DFT results

(101)-oriented TlCs2Br5 surface (Pnma, No. 62), CsTlBr termination above Br, from the bulk band edges; r2SCAN+rVV10; conduction band minimum below the vacuum level: 4.68 eV
ordered GeSe0.5Te0.5, two-dimensional (2D) nanosheet; HSEsol (remark: doubtful); conduction band minimum below the vacuum level: 3.27 eV
(101)-oriented Bi2Y2O7 surface (P21, No. 4), 3 O termination above Bi, BiO2, BiO, YO2, BiO, Y, YO2 and YO3, from the bulk band edges; HSE06 hybrid DFT; conduction band minimum below the vacuum level: 3.94 eV
Cs4IrO4 (C2/m), (010) surface, 13.3 Å film; HSEsol; conduction band minimum below the vacuum level: 2.01 eV